DFT results

manganese gallium chromium sulfide Mn₂GaCr₃S₈ in R3̄m / r²SCAN / bulk modulus 88 GPa